Computed values

crystal  theory  result
film of hexagonal Ru(10-10) on monoclinic LaNbO4(110)  r2SCAN+rVV10  minimum interfacial distance 2.09 Å; interface dipole 2.20 eV
film of SiO2(001) [I-42d] on cubic Ge(111)  r2SCAN+rVV10  minimum interfacial distance 1.80 Å
film of fcc Au(110) on orthorhombic Te2SO7(010), lattice match 2  r2SCAN+rVV10  minimum interfacial distance 2.56 Å; interface dipole 0.275 eV
film of cubic ScAl3(111) on hexagonal WS2(0001)  r2SCAN+rVV10  minimum interfacial distance 2.64 Å; interface dipole 0.14 eV
film of tetragonal MnAl(001) on tetragonal AcOBr(001)  r2SCAN+rVV10  minimum interfacial distance 2.85 Å
film of δ-NbN(100) on tetragonal BaSrTi2O6(100) [perovskite (110)]  r2SCAN+rVV10  minimum interfacial distance 1.98 Å; interface dipole -0.64 eV
Fm-3m HfB12(110) on R-3m RbNdS2(10-14)  r2SCAN+rVV10  minimum interfacial distance 1.92 Å; interface dipole 2.66 eV
film of fcc Pt(111) on SnSe(100) [Pnma]  r2SCAN+rVV10  minimum interfacial distance 2.57 Å; interface dipole 1.65 eV